First-principles data

* Zr₂RuIn (space group P4/mmm, tetragonal): r²SCAN lowest optical phonon at the zone centre (negative if imaginary) 76.97 cm⁻¹
* LiAgPtSn (space group F-43m): PET-OMAD-S (machine-learned potential) lowest optical phonon at the zone centre (negative if imaginary) 126.9 cm⁻¹
* Ga₅PAs₂Sb₂ (space group Imm2, orthorhombic): HSE12s lowest optical phonon at the zone centre (negative if imaginary) 53.35 cm⁻¹
* CoPt₃Al₄ (space group R3, rhombohedral): GGA-PBEsol lowest optical phonon at the zone centre (negative if imaginary) 97.82 cm⁻¹
* RbNa₂CuO₂ (space group I4/mmm, tetragonal): r²SCAN lowest optical phonon at the zone centre (negative if imaginary) 47.26 cm⁻¹, mean electronic relative permittivity 3.321, long-wavelength refractive index (mean over directions) 1.822, birefringence (extraordinary less ordinary index) 0.029
* BaAu2In2 (space group I4/mmm): SOGGA lowest optical phonon at the zone centre (negative if imaginary) 53.04 cm⁻¹
* Nb2Ru (space group P-3m1), at 2 GPa: GGA-PBEsol lowest optical phonon at the zone centre (negative if imaginary) 169.5 cm⁻¹
* Fr3HBr2 (space group P-3m1): HSEsol lowest optical phonon at the zone centre (negative if imaginary) 26.85 cm⁻¹
* Cr₂InGaO₆ (space group Pm, monoclinic): GGA-PBEsol (remark: doubtful: the cells may differ in a second way, such as a distortion that only some of them made, so their differences needn't come from the stated change) lowest optical phonon at the zone centre (negative if imaginary) 94.90 cm⁻¹
* Zn₈SeTe₇ (space group P4̄2m, tetragonal): Stillinger-Weber (force field) lowest optical phonon at the zone centre (negative if imaginary) 56.62 cm⁻¹
* YNiCu (space group P6̄m2, hexagonal): r²SCAN lowest optical phonon at the zone centre (negative if imaginary) 122.4 cm⁻¹
* Ag₂TeF₆ (space group R3̄, rhombohedral): HSE06+D3(BJ) lowest optical phonon at the zone centre (negative if imaginary) -202.9 cm⁻¹
* MgPb₅SSe₅ (space group P2/m, monoclinic), biaxial ε∥ = +4.5%, (001) plane: r²SCAN lowest optical phonon at the zone centre (negative if imaginary) -46.55 cm⁻¹
* Cd₃MgSTe₃ (space group R3m, rhombohedral): r²SCAN lowest optical phonon at the zone centre (negative if imaginary) 23.73 cm⁻¹, mean lattice thermal conductivity at 300 K 4.095 W/(m K), lattice thermal conductivity across the c axis at 300 K 4.378 W/(m K), mean lattice thermal conductivity at 300 K with a single isotope of each element 4.171 W/(m K)
* BeCu₂GeTe₄ (space group I4̄2m, tetragonal), constrained to the BeCu₂SiTe₄ lattice: GGA-PBEsol lowest optical phonon at the zone centre (negative if imaginary) 56.02 cm⁻¹
* ZnAg₂TiS₄ (space group I4̄, tetragonal): GGA-PBEsol lowest optical phonon at the zone centre (negative if imaginary) 34.84 cm⁻¹, mean electronic relative permittivity 9.123, long-wavelength refractive index (mean over directions) 3.020